Sr$_2$WO$_4$ (space group I4/mmm, No. 139); GGA-PBEsol; cell volume 193.3 Å³; number of atoms in the cell 14; volume per atom 13.81 Å³
TaMo (space group Pm-3m); revPBE; volume of the conventional unit cell (Z = 1) 33.97 Å³
ordered Ta$_{0.75}$Nb$_{0.25}$ (space group Fm$\bar{3}$m, No. 225); r²SCAN; unit cell volume (16 atoms) 288.8 Å³
Al$_2$SnN (space group P6$_3$/mmc, No. 194); SG4; volume of the conventional unit cell (Z = 2) 119.8 Å³; volume per atom 14.97 Å³
BaAu$_5$ (space group P6/mmm, No. 191); GGA-PBE; conventional cell volume (Z = 1) 137.0 Å³
Y$_3$ScIn$_4$Al$_4$N$_{12}$ (space group P3m1, No. 156); SevenNet-0+D3(BJ) (machine-learned potential); unit cell volume 278.7 Å³; number of formula units Z 1
scheelite YNbO$_4$; r²SCAN; cell volume (24 atoms) 296.6 Å³
W$_3$CrB$_4$ (space group Amm2, No. 38); r²SCAN; unit cell volume (Z = 2) 159.8 Å³
AlB$_7$As$_8$ (space group Pmm2, No. 25); rev-vdW-DF2; unit cell volume (Z = 1) 308.2 Å³
Hf$_2$TiN$_2$ (space group C2/m, No. 12); SevenNet-0 (machine-learned potential); volume of the unit cell 130.2 Å³; number of formula units Z 2
CuInS2 (space group P3m1); r²SCAN; cell volume V 85.15 Å³; number of atoms in the cell 4
Ge$_2$BiSbSe$_5$ (space group R3m, No. 160); vdW-DF-cx; cell volume V (hexagonal axes) 723.7 Å³; number of atoms in the cell 27; volume per atom 26.80 Å³
LuHfO3F (space group P-1); HSE; volume of the unit cell (Z = 2) 148.8 Å³
bcc Se (space group Im-3m); GGA-PBE; unit cell volume (2 atoms) 40.64 Å³
NiRh$_2$Ga$_3$ (space group P4/mmm, No. 123); HSE; unit cell volume 77.99 Å³; number of formula units Z 1
Sc$_5$RuAl$_4$ (space group P4/mmm, No. 123); GGA-PBEsol; unit cell volume 181.1 Å³; number of atoms in the cell 10; volume per atom 18.11 Å³
monoclinic GeP (space group C2/m, No. 12); r2SCAN+rVV10; unit cell volume 513.1 Å³; number of atoms in the cell 24
Mg$_3$Sc$_2$Fe (space group P4/mmm, No. 123); LDA; cell volume V (6 atoms) 114.8 Å³
HfAu$_4$Ag (space group C2/m, No. 12); r²SCAN (remark: doubtful: it relaxed to a cell whose proportions differ from the given one's by over 8%); unit-cell volume (Z = 2) 218.5 Å³
HfScCu (space group P4/mmm, No. 123); PET-OMat-S (machine-learned potential); cell volume V (Z = 2) 113.8 Å³; volume per atom 18.97 Å³
Rb$_2$P$_2$S$_6$ (space group Immm, No. 71); r²SCAN; cell volume 566.8 Å³; number of formula units Z 2; volume per atom 28.34 Å³
fluorite-type PtAl$_2$ (space group Fm$\bar{3}$m, No. 225); r²SCAN; unit-cell volume (Z = 4) 205.5 Å³
CsTeCl6 (space group R-3m); r2SCAN+rVV10; cell volume (hexagonal axes) 766.6 Å³; number of atoms in the cell 24
Cs$_2$CdSnI$_6$ (space group Fm$\bar{3}$m, No. 225); PET-OMat-S (machine-learned potential); unit cell volume 1872 Å³; number of formula units Z 4